First-principles data

| Compound | Symmetry | Theory | Remark | Result |
|---|---|---|---|---|
| cubic ordered In0.75Al0.25Sb | P-43m | r²SCAN+rVV10 and r²SCAN | signs depend on the cell's orientation | piezoelectric stress coefficient e14 -0.10 C/m2 |
| orthorhombic BaSr2As4 | Fdd2 | r²SCAN+rVV10 and r²SCAN | signs depend on the cell's orientation | piezoelectric stress coefficient e15 -0.15 C/m2; piezoelectric stress coefficient e24 0.14 C/m2; piezoelectric stress coefficient e31 -0.04 C/m2; piezoelectric stress coefficient e32 0.02 C/m2; piezoelectric stress coefficient e33 -0.42 C/m2 |